Simulation summary

Formula; Symmetry; Method; Result
L10 FePd; No. 123; r2SCAN meta-GGA; net magnetic moment 3.50 μB per formula unit
SnPd2Sb; No. 187; r2SCAN meta-GGA; magnetic moment per formula unit 0.00 μB